Computed values

r2SCAN+SOC run on tetragonal Ca3Ag2 (P4/mbm, No. 127) finished: unit cell volume (10 atoms) = 287.9 Å³
optB88-vdW run on Pd3AlPb2I2 (Imm2) finished: cell volume V = 452.7 Å³, number of atoms in the cell = 16
DFT (LDA) run on tetragonal WMn2Ge (P4/mmm, No. 123) finished: unit cell volume (Z = 1) = 48.54 Å³
hybrid DFT (HSE06) run on HfRh2Zn (Fm-3m) finished: conventional cell volume (Z = 4) = 242.0 Å³
DFT (PBEsol) run on SrMg3SiN4 (Cm) finished: conventional cell volume (Z = 2) = 226.1 Å³
DFT (PBEsol) run on monoclinic Mg2AgPd2Sn (C2/m, No. 12) finished: volume of the conventional unit cell (12 atoms) = 201.7 Å³, volume per atom = 16.81 Å³
DFT (PBEsol) run on Y3ScB8 (P6/mmm) finished: cell volume (12 atoms) = 136.3 Å³, volume per atom = 11.36 Å³
rev-vdW-DF2 run on trigonal TiSSe (P3m1, No. 156) finished: unit-cell volume = 61.57 Å³, number of formula units Z = 1, volume per atom = 20.52 Å³
DFT (PBEsol) run on MoMnGaC (P-3m1) finished: unit cell volume (Z = 2) = 95.39 Å³
SevenNet-l3i5 (machine-learned potential) run on SrMg2PbTe4 (P2/m) finished: unit-cell volume (8 atoms) = 253.1 Å³
DFT (LDA) run on hexagonal BaCdNH (P6_3mc, No. 186) finished: cell volume V = 141.9 Å³, number of formula units Z = 2
DFT (r2SCAN) run on monoclinic Pd8Au3 (C2/m, No. 12) finished: unit-cell volume (Z = 2) = 343.5 Å³
OFR2 run on hexagonal AgYAl (P6_3/mmc, No. 194) finished: unit cell volume (Z = 2) = 126.5 Å³, volume per atom = 21.08 Å³
hybrid DFT (HSE06) run on tetragonal MgZn2SeTe2 (I-4m2, No. 119) finished: cell volume V = 341.0 Å³, number of formula units Z = 2, volume per atom = 28.42 Å³
DFT (PBEsol) run on tetragonal ZrHfCu (P4/nmm, No. 129) finished: unit cell volume = 110.2 Å³, number of formula units Z = 2
hybrid DFT (HSE06) run on rhombohedral Rh2CoPtAl4 (R-3m, No. 166) finished: unit cell volume (hexagonal axes, Z = 3) = 317.0 Å³
DFT (PBEsol) run on cubic GeTiO3 (Pm-3m, No. 221) finished: volume of the unit cell = 56.69 Å³, number of atoms in the cell = 5, volume per atom = 11.34 Å³
r2SCAN+D3(BJ) run on GeTe2 (P21/c) finished: cell volume V = 401.2 Å³, number of atoms in the cell = 12
HSE06+D3(BJ) run on trigonal Hf3PtSe8 (P-3m1, No. 164) finished: unit cell volume = 272.9 Å³, number of formula units Z = 1
WC run on rutile NiF2 (P42/mnm) (remark: doubtful) finished: volume of the conventional unit cell = 63.92 Å³, number of atoms in the cell = 6
WC run on L21 VNi2Ga finished: volume of the conventional unit cell = 189.8 Å³, number of formula units Z = 4
SevenNet-0+D3(BJ) (machine-learned potential) run on Sb4S3Se3 (Pmc21) finished: volume of the unit cell = 484.9 Å³, number of atoms in the cell = 20
DFT (r2SCAN) run on Mg2VSb3 (Cmcm) (remark: doubtful: a missing or small moment may come from starting with too little spin, or none) finished: cell volume V = 646.4 Å³, number of atoms in the cell = 24, volume per atom = 26.93 Å³
PBE+D3(BJ) run on monoclinic In3PAsSb (Cm, No. 8) finished: unit cell volume = 351.8 Å³, number of formula units Z = 2